Calculated properties

r2SCAN+rVV10 gives K₆MnTe₄ [P6₃mc] an electron density of states mass of 0.41 m_e, an effective density of conduction states at 300 K of 6.5e+18 per cm³, a distance to the next conduction band of its spin of 0.67 eV, a hole mass of 3.0 m_e, a hole density of states mass of 6.4 m_e and an effective density of valence states at 300 K of 4.1e+20 per cm³.
r2SCAN+U gives CrFe₃Ni₂O₂₄P₆ [R3] an electron density of states mass of 11 m_e, an effective density of conduction states at 300 K of 8.9e+20 per cm³, a distance to the next conduction band of its spin of 0.00 eV, a distance to the conduction bottom of the other spin of 2.01 eV, a hole mass of 4.8 m_e and a hole density of states mass of 3.5 m_e.
r2SCAN+rVV10 predicts that C₁₆H₂₀CoN₁₄S₂ [P1̄] has an electron density of states mass of 11 m_e, an effective density of conduction states at 300 K of 9.3e+20 per cm³, a distance to the next conduction band of its spin of 1.59 eV, a distance to the conduction bottom of the other spin of 1.61 eV, a hole density of states mass of 13 m_e and an effective density of valence states at 300 K of 1.2e+21 per cm³.
r2SCAN+rVV10 predicts that Cl₆Li₂RbSc [R3̄] has an electron density of states mass of 16 m_e, an effective density of conduction states at 300 K of 1.6e+21 per cm³, a distance to the next conduction band of 0.01 eV, a hole mass of 3.7 m_e, a hole density of states mass of 8.5 m_e and an effective density of valence states at 300 K of 6.2e+20 per cm³.
r2SCAN+U gives TlCeIn2I6 [R3] an electron density of states mass of 22 m_e, an effective density of conduction states at 300 K of 2.5e+21 per cm³, a distance to the next conduction band of its spin of 0.00 eV, a distance to the conduction bottom of the other spin of 0.89 eV, a hole mass of 1.2 m_e and a hole density of states mass of 1.1 m_e.
r²SCAN gives Hf₂N₂O [C2/m] an electron density of states mass of 1.1 m_e, an effective density of conduction states at 300 K of 2.7e+19 per cm³, a distance to the next conduction band of 0.80 eV, a hole mass of 1.1 m_e, a hole density of states mass of 2.6 m_e and an effective density of valence states at 300 K of 1.1e+20 per cm³.
r2SCAN+rVV10 predicts that C6H7NO2 [P-1] has an electron density of states mass of 4.4 m_e, an effective density of conduction states at 300 K of 2.3e+20 per cm³, a distance to the next conduction band of 0.30 eV, a hole mass of 3.4 m_e, a hole density of states mass of 3.5 m_e and an effective density of valence states at 300 K of 1.7e+20 per cm³.
r2SCAN+rVV10 predicts that Cs₂RbS₄U [P2/m] has an electron density of states mass of 18 m_e, an effective density of conduction states at 300 K of 2e+21 per cm³, a distance to the next conduction band of its spin of 0.00 eV, a hole density of states mass of 26 m_e, an effective density of valence states at 300 K of 3.3e+21 per cm³ and a distance to the next valence band of its spin of 0.14 eV.
r²SCAN predicts that BO₉P₂PbZn [P1̄] has an electron density of states mass of 7.6 m_e, an effective density of conduction states at 300 K of 5.2e+20 per cm³, a distance to the next conduction band of its spin of 0.00 eV, a distance to the conduction bottom of the other spin of 4.00 eV, a hole mass of 4.7 m_e and a hole density of states mass of 4.2 m_e.
r²SCAN predicts that Nb2SbO7F [Cmmm] has an electron density of states mass of 0.37 m_e, an effective density of conduction states at 300 K of 5.8e+18 per cm³, a distance to the next conduction band of 0.20 eV, a hole mass of 2.4 m_e, a hole density of states mass of 4.9 m_e and an effective density of valence states at 300 K of 2.7e+20 per cm³.
r2SCAN+rVV10 gives Mo₂SSe₃ [P6̄m2] an electron density of states mass of 1.2 m_e, an effective density of conduction states at 300 K of 3.3e+19 per cm³, a distance to the next conduction band of 0.89 eV, a hole mass of 0.97 m_e, a hole density of states mass of 0.91 m_e and an effective density of valence states at 300 K of 2.2e+19 per cm³.
r²SCAN gives Ba₂NdO₆Sb [R3̄] an electron density of states mass of 0.89 m_e, an effective density of conduction states at 300 K of 2.1e+19 per cm³, a distance to the next conduction band of 0.57 eV, a hole mass of 3.5 m_e, a hole density of states mass of 11 m_e and an effective density of valence states at 300 K of 8.7e+20 per cm³.
r²SCAN gives O₉Si₂Sr₃Zr [P2₁/c] an electron density of states mass of 1.4 m_e, an effective density of conduction states at 300 K of 4.3e+19 per cm³, a distance to the next conduction band of 0.07 eV, a hole mass of 6.3 m_e, a hole density of states mass of 6.7 m_e and an effective density of valence states at 300 K of 4.3e+20 per cm³.
r²SCAN gives CaO₆PbTi₂ [Amm2] an electron density of states mass of 3.2 m_e, an effective density of conduction states at 300 K of 1.5e+20 per cm³, a distance to the next conduction band of 1.12 eV, a hole mass of 1.2 m_e, a hole density of states mass of 2.9 m_e and an effective density of valence states at 300 K of 1.2e+20 per cm³.
r²SCAN predicts that paraelectric LiO₃Ta has an electron density of states mass of 2.7 m_e, an effective density of conduction states at 300 K of 1.1e+20 per cm³, a distance to the next conduction band of 0.00 eV, a hole mass of 2.6 m_e, a hole density of states mass of 8.0 m_e and an effective density of valence states at 300 K of 5.7e+20 per cm³.
r²SCAN predicts that CrLa₂O₆ [C2/c] has an electron density of states mass of 14 m_e, an effective density of conduction states at 300 K of 1.3e+21 per cm³, a distance to the next conduction band of 0.00 eV, a hole mass of 4.2 m_e, a hole density of states mass of 11 m_e and an effective density of valence states at 300 K of 9.4e+20 per cm³.
r2SCAN+rVV10 gives 1T-PtS₂ an electron density of states mass of 1.2 m_e, an effective density of conduction states at 300 K of 3.2e+19 per cm³, a distance to the next conduction band of 0.88 eV, a hole mass of 0.78 m_e, a hole density of states mass of 3.4 m_e and an effective density of valence states at 300 K of 1.5e+20 per cm³.
r²SCAN predicts that C₄Cd₃O₁₂Tl [R32] has an electron density of states mass of 7.8 m_e, an effective density of conduction states at 300 K of 5.4e+20 per cm³, a distance to the next conduction band of its spin of 3.17 eV, a hole mass of 3.9 m_e, a hole density of states mass of 9.7 m_e and an effective density of valence states at 300 K of 7.6e+20 per cm³.
r²SCAN predicts that BiF₅Sn [Cm] has an electron density of states mass of 1.4 m_e, an effective density of conduction states at 300 K of 4.3e+19 per cm³, a distance to the next conduction band of 0.18 eV, a hole mass of 2.7 m_e, a hole density of states mass of 5.5 m_e and an effective density of valence states at 300 K of 3.3e+20 per cm³.
r²SCAN predicts that CaF₅Ru [P2₁/c] has an electron density of states mass of 34 m_e, an effective density of conduction states at 300 K of 5e+21 per cm³, a distance to the next conduction band of its spin of 0.00 eV, a hole mass of 8.3 m_e, a hole density of states mass of 16 m_e and an effective density of valence states at 300 K of 1.6e+21 per cm³.
r2SCAN+rVV10 predicts that BaCaAsI [R3m] has an electron density of states mass of 1.1 m_e, an effective density of conduction states at 300 K of 3e+19 per cm³, a distance to the next conduction band of 1.77 eV, a hole mass of 3.0 m_e, a hole density of states mass of 4.6 m_e and an effective density of valence states at 300 K of 2.5e+20 per cm³.
r2SCAN+rVV10 predicts that C₁₀H₈Cl₂CuN₂ [C2/c] has an electron density of states mass of 9.4 m_e, an effective density of conduction states at 300 K of 7.2e+20 per cm³, a distance to the next conduction band of its spin of 0.00 eV, a distance to the conduction bottom of the other spin of 0.42 eV, a hole mass of 4.7 m_e and a hole density of states mass of 3.5 m_e.
r²SCAN gives BaGdLiO₃ [Cmcm] an electron density of states mass of 0.67 m_e, an effective density of conduction states at 300 K of 1.4e+19 per cm³, a distance to the next conduction band of its spin of 0.69 eV, a hole mass of 3.2 m_e, a hole density of states mass of 5.5 m_e and an effective density of valence states at 300 K of 3.2e+20 per cm³.
r²SCAN predicts that Sr3Pm2PuN6 [C2/m] has an electron density of states mass of 5.8 m_e, an effective density of conduction states at 300 K of 3.5e+20 per cm³, a distance to the next conduction band of its spin of 0.01 eV, a distance to the conduction bottom of the other spin of 0.33 eV, a hole mass of 0.92 m_e and a hole density of states mass of 0.92 m_e.